DFT results

Compound	Symmetry	Method	Cohesive energy missed by the RPA [eV atom⁻¹]
AlPSi₂	I4̄2d, #122	derived from diffusion Monte Carlo on cohesion (with LDA's fixed nodes) and from the RPA on formation and cohesion (on r2SCAN's orbitals)	0.13
TeO2	Pbcn	derived from diffusion Monte Carlo on cohesion (with LDA's fixed nodes) and from the RPA on formation and cohesion (on r2SCAN's orbitals)	0.01
anti-K2NiF4-type Ca₄OSb₂	-	derived from diffusion Monte Carlo on cohesion (with LDA's fixed nodes) and from the RPA on formation and cohesion (on r2SCAN's orbitals)	0.18